| formula | space group | functional | result |
|---|---|---|---|
| Ag1 Co2 Zr2 | P4/mbm | vdW-DF3-opt2 | unit cell volume 159.4 Å³; number of formula units Z 2 |
| B2 MgRh | - | PBEsol | cell volume (Z = 1) 29.32 Å³; volume per atom 14.66 Å³ |
| Co1 Li3 Mn1 Ni1 O6 | C2 | HSE06 | unit cell volume 199.7 Å³; number of formula units Z 2 |
| Ag1 Pd2 Sc1 | P4/mmm | r2SCAN | volume of the conventional unit cell (4 atoms) 64.99 Å³ |